{"compound": "cubic Co8Fe4Si3Ge", "space_group": "Pm-3m", "method": "r²SCAN", "volume per atom [Å³/atom]": 11.1}
{"compound": "hexagonal Hf6Se5S", "space_group": "P-62m", "method": "r²SCAN", "volume per atom [Å³/atom]": 18.8}
{"compound": "BeHg3TeS3", "space_group": "R3m", "method": "HSE06", "volume per atom [Å³/atom]": 24.7}
{"compound": "CrRh12Pt3", "space_group": "P4/mmm", "method": "r²SCAN", "volume per atom [Å³/atom]": 14.0}